When GeHfCSn (space group P3m1) is calculated with rev-vdW-DF2, the unit cell volume (8 atoms) is 159.7 Å³. We ran SevenNet-0 (machine-learned potential) on Sc2CuPdAl2 (space group C2/m) and found that its unit cell volume is 202.8 Å³ and its number of formula units Z is 2.